Calculated properties

| Compound | Symmetry | System | Functional | Result | experiment |
|---|---|---|---|---|---|
| SrNi2V2O8 | I4_1cd, No. 110 | - | harmonic phonons (r2SCAN+U, with PBEsol+U's Born charges) | ω_upper/ω_lower of the lowest-lying phonon gap (r2SCAN+U, 1 if none) 1.58; zero-point energy (r2SCAN+U) 70.3 meV atom⁻¹; vibrational entropy at 298 K (r2SCAN+U) 255 J/(mol K); vibrational heat capacity Cv at 298 K from r2SCAN+U harmonic phonons 243 J/(mol K) | - |
| Na3Cu(CO3)(PO4) | P2_1/m, No. 11 | - | harmonic phonons (r2SCAN+U, with PBEsol+U's Born charges) | ω_upper/ω_lower of the lowest-lying phonon gap (r2SCAN+U, 1 if none) 1.03; zero-point energy (r2SCAN+U) 84.4 meV atom⁻¹; vibrational entropy at 298 K (r2SCAN+U) 256 J/(mol K); vibrational heat capacity Cv at 298 K from r2SCAN+U harmonic phonons 226 J/(mol K) | - |
| La2MgNiO6 | C2/m, No. 12 | - | r2SCAN+U, harmonic | ω_upper/ω_lower of the lowest-lying phonon gap (r2SCAN+U, 1 if none) 1.1; zero-point energy (r2SCAN+U) 64.4 meV atom⁻¹; vibrational entropy at 298 K (r2SCAN+U) 198 J/(mol K) | - |
| NaCu(SO4)F | C2/c, No. 15 | element: Na | harmonic phonons (r2SCAN+U, with PBEsol+U's Born charges) | ω_upper/ω_lower of the lowest-lying phonon gap (r2SCAN+U, 1 if none) 1.09; zero-point energy (r2SCAN+U) 78.8 meV atom⁻¹; vibrational entropy at 298 K (r2SCAN+U) 168.8 J/(mol K); vibrational heat capacity Cv at 298 K from r2SCAN+U harmonic phonons 141.6 J/(mol K); Na-projected mean phonon frequency from r2SCAN+U 152 1/cm; r2SCAN+U mean force constant of Na 44 N/m | - |
| MgFeO(BO3) | Pnma, No. 62 | - | harmonic phonons (r2SCAN+U, with PBEsol+U's Born charges) | ω_upper/ω_lower of the lowest-lying phonon gap (r2SCAN+U, 1 if none) 1.02; zero-point energy (r2SCAN+U) 91.6 meV atom⁻¹; vibrational entropy at 298 K (r2SCAN+U) 99.4 J/(mol K); vibrational heat capacity Cv at 298 K from r2SCAN+U harmonic phonons 115.5 J/(mol K) | - |
| Gd2W4O15 | P2_1/c, No. 14 | - | harmonic phonons (r2SCAN+U, with PBEsol+U's Born charges) | ω_upper/ω_lower of the lowest-lying phonon gap (r2SCAN+U, 1 if none) 1.03; zero-point energy (r2SCAN+U) 69.7 meV atom⁻¹; vibrational entropy at 298 K (r2SCAN+U) 491 J/(mol K); vibrational heat capacity Cv at 298 K from r2SCAN+U harmonic phonons 391 J/(mol K) | - |
| MgNi4O8 | R-3m, No. 166 | element: O | harmonic phonons (r2SCAN+U, with PBEsol+U's Born charges) | ω_upper/ω_lower of the lowest-lying phonon gap (r2SCAN+U, 1 if none) 1; zero-point energy (r2SCAN+U) 82.2 meV atom⁻¹; vibrational entropy at 298 K (r2SCAN+U) 172 J/(mol K); vibrational heat capacity Cv at 298 K from r2SCAN+U harmonic phonons 221 J/(mol K); O-projected mean phonon frequency from r2SCAN+U 508 1/cm; r2SCAN+U mean force constant of O 258 N/m | - |
| KCuO2 | Pmmm, No. 47 | - | r2SCAN+U, harmonic | ω_upper/ω_lower of the lowest-lying phonon gap (r2SCAN+U, 1 if none) 1.18; zero-point energy (r2SCAN+U) 59.5 meV atom⁻¹; vibrational entropy at 298 K (r2SCAN+U) 91.2 J/(mol K) | - |
| Li3FeO3 | Pnma, No. 62 | - | harmonic phonons (r2SCAN+U, with PBEsol+U's Born charges) | ω_upper/ω_lower of the lowest-lying phonon gap (r2SCAN+U, 1 if none) 1.07; zero-point energy (r2SCAN+U) 73.2 meV atom⁻¹; vibrational entropy at 298 K (r2SCAN+U) 107.1 J/(mol K); vibrational heat capacity Cv at 298 K from r2SCAN+U harmonic phonons 128.1 J/(mol K) | - |
| Cu6TiO8 | I422 | element: Ti | harmonic phonons (r2SCAN+U, with PBEsol+U's Born charges) | ω_upper/ω_lower of the lowest-lying phonon gap (r2SCAN+U, 1 if none) 1; zero-point energy (r2SCAN+U) 65.7 meV atom⁻¹; vibrational entropy at 298 K (r2SCAN+U) 291 J/(mol K); vibrational heat capacity Cv at 298 K from r2SCAN+U harmonic phonons 286 J/(mol K); Ti-projected mean phonon frequency from r2SCAN+U 219 1/cm; r2SCAN+U mean force constant of Ti 156 N/m | - |
| ZnV2O6 | Pbcn, No. 60 | - | r2SCAN+U, harmonic | ω_upper/ω_lower of the lowest-lying phonon gap (r2SCAN+U, 1 if none) 1; zero-point energy (r2SCAN+U) 74.5 meV atom⁻¹; vibrational entropy at 298 K (r2SCAN+U) 152.1 J/(mol K) | - |
| V2O5 | P2_1/c, No. 14 | - | r2SCAN+U, harmonic | ω_upper/ω_lower of the lowest-lying phonon gap (r2SCAN+U, 1 if none) 1.24; zero-point energy (r2SCAN+U) 76.8 meV atom⁻¹; vibrational entropy at 298 K (r2SCAN+U) 133.7 J/(mol K) | V2O5 (orthorhombic, Pmmn): standard entropy = 131 J/(mol K) (298 K) |